Task: estimate the DD-RSH-CAM result for Ga at the Ge position in orthorhombic Al2GeO4F2 [Pnma] (remark: further charges may be stable).
Answer: transition level above valence band (0/-1) 3.34 eV and transition level below conduction band (0/-1) 5.79 eV

Task: estimate the r2SCAN+rVV10 with HSE06 band edges result for a vacant As site in monoclinic K2AgAs3Se6 [P21/c] (site 4e at 0.39 0.17 0.51) (remark: further charges may be stable).
Answer: transition level above valence band (+1/-1) 0.81 eV, transition level below conduction band (+1/-1) 1.32 eV, transition level above valence band (-1/-3) 1.38 eV and transition level below conduction band (-1/-3) 0.76 eV

Task: estimate the HSE06 result for a vacant Mg site in trigonal CaMg2As2 [P-3m1] (remark: further charges may be stable).
Answer: transition level above valence band (+2/-1) 0.05 eV, transition level below conduction band (+2/-1) 1.86 eV, transition level above valence band (-1/-2) 0.11 eV and transition level below conduction band (-1/-2) 1.80 eV

Task: estimate the DD-RSH-CAM result for O vacancy in BaPr2Sc2O7 [P42/mnm] (site 8j at 0.31 0.31 0.29) (remark: further charges may be stable; 4f levels left out).
Answer: transition level above valence band (+2/+1) 3.85 eV, transition level below conduction band (+2/+1) 2.55 eV, transition level above valence band (+1/0) 4.77 eV and transition level below conduction band (+1/0) 1.63 eV

Task: estimate the r2SCAN+rVV10 with HSE06 band edges result for Br at the Se position in triclinic TeSe [P1] (site 1a at 0.5 0.23 0.68) (remark: further charges may be stable).
Answer: transition level above valence band (+1/0) 0.73 eV and transition level below conduction band (+1/0) 0.29 eV

Q: What does r2SCAN with HSE06 band edges give for interstitial H in MgCrO4 [Cmcm]?
A: The transition level above valence band (+1/0) is 2.40 eV and the transition level below conduction band (+1/0) is 1.39 eV.

Task: estimate the r2SCAN+rVV10 with HSE06 band edges result for I at the Te position in orthorhombic LaYTe3 [Cmcm] (site 4c at 0 0.91 0.25).
Answer: transition level above valence band (+1/0) 0.55 eV and transition level below conduction band (+1/0) 0.02 eV

Q: What does HSE06 give for Fe at the Cd position in tetragonal ordered CdTe0.25Se0.25S0.5 [I-42m]?
A: The transition level above valence band (+1/0) is 0.29 eV and the transition level below conduction band (+1/0) is 1.30 eV.